| Compound | Space group | Case | Functional | Volume [Å³ per atom] |
|---|---|---|---|---|
| PdNiSi | No. 129 | - | HSE06 | 12.5 |
| Zn$_2$GaPN$_4$ | No. 82 | biaxially strained by +2% in the (001) plane | PBEsol | 10.7 |
| ordered GaTe$_{0.5}$Se$_{0.5}$ | No. 186 | biaxially strained by +1.6% in the (0001) plane | PET-OMat-S+D3(BJ) (machine-learned potential) | 27.8 |
| Ga$_5$C$_3$N | No. 186 | - | r2SCAN | 12.2 |
| 312 MAX phase Ti$_3$GeC$_2$ | - | - | optB88-vdW | 12.3 |
| Sc$_2$MgIr$_2$Sb$_2$ | No. 166 | - | r2SCAN | 22.6 |
| Al$_2$PbBr$_6$ | No. 146 | - | MACE-MPA-0+D3(BJ) (machine-learned potential) | 34.6 |
| Ba5Se4Te | Immm | - | PET-OMat-S+D3(BJ) (machine-learned potential) | 37.4 |